At the r2SCAN with spin–orbit coupling level, MnTa2Se5 in Cmcm shows a bound on the energy product of 8 kJ/m³ and a spin magnetisation of 0.20 T.